* tetragonal calcium platinum gallium germanide Ca$_2$Pt$_3$Ga$_4$Ge [P$\bar{4}$m2]: r²SCAN Ge quadrupolar coupling constant C$_Q$ (absolute value) 50.9 MHz, highest ν$_{NQR}$(Ge) 8.48 MHz
* Cd2RuCl6 (0 0 1) surface [C2/m, No. 12]: r²SCAN surface energy σ 0.0 J m⁻²